Task: estimate the r²SCAN+rVV10 and r²SCAN result for Sc<sub>2</sub>TeS<sub>2</sub> in Immm, #71.
Answer: mean longitudinal polar phonon 40 meV